Computed values

hybrid DFT (HSE06) gives Pb3ZrTi2O9 [Pm] a calculated smallest direct gap of 3.530 eV. hybrid DFT (HSE06) predicts that Ti3N3Br2Cl [Pmm2] has a calculated least direct gap of 1.34 eV. DFT (PBE) predicts that Sb4Si3O12 [P-43m] has a net magnetic moment of 0.00 μB/atom. DFT (r2SCAN) predicts that Mn2TiVO6 [Pc] (remark: the magnetic order is undecided) has a largest atomic moment of 4.06 μB, a magnetisation of 0.12 T and a lead of parallel spins over the best other order of -14.2 meV per magnetic atom.